Sr6Mg3Zn (space group P21/m) / DFT-r2SCAN / energy above the convex hull: 56 meV per atom / cohesive energy per atom: 1.77 eV per atom / electronic DOS g(E_F): 0.91 per eV per atom / unrenormalized Sommerfeld coefficient γ_0: 21.4 mJ/(mol K²) / mass density: 2.84 g/cm3
CaZn2N2 (space group P-3m1) / DFT-r2SCAN / Cv (T = 50 K): 16.0 J/(mol K) / Cv (T = 100 K): 48.0 J/(mol K) / Cv (T = 200 K): 87.0 J/(mol K) / Cv (T = 298 K): 104.0 J/(mol K) / Cv (T = 600 K): 118.5 J/(mol K) / Cv (T = 1000 K): 122.5 J/(mol K)